thorium sesquisulfide (Th₂S₃) (Pnma); rev-vdW-DF2; unit cell volume (Z = 4) 460.6 Å³; volume per atom 23.03 Å³
Li₅NI₂ (Immm); LAK; unit cell volume (16 atoms) 335.3 Å³
zinc-blende mercuric selenide; LDA; unit cell volume (Z = 4) 225.2 Å³; volume per atom 28.15 Å³
Mg₃CdZn₄Te₈ (Pm); GGA-PBE; unit cell volume 515.4 Å³; number of atoms in the cell 16; volume per atom 32.22 Å³
Al₃B₂P₄As (Cm); GGA-PBEsol; unit cell volume 337.0 Å³; number of atoms in the cell 20
Mg₂Ga₂PN₅ (Cm); r2SCAN+rVV10; unit cell volume (Z = 12) 1320 Å³
calcium metagermanate perovskite (Pnma); r2SCAN+rVV10; unit cell volume 205.6 Å³; number of formula units Z 4
CrUO₆ (Ama2); r2SCAN+U; unit cell volume (32 atoms) 689.0 Å³; volume per atom 21.53 Å³
NH₄SF₃ (C2/m); r2SCAN+D4; unit cell volume (Z = 4) 476.3 Å³
silver tantalate (AgTaO₃) (R-3c); LDA; unit cell volume (hexagonal axes) 348.1 Å³; number of atoms in the cell 30
TaHf₇N₄ (P3m1); r2SCAN+SOC; unit cell volume (12 atoms) 181.6 Å³
YMn4Co3O12 (Im-3); PBE+U; unit cell volume (40 atoms) 410.0 Å³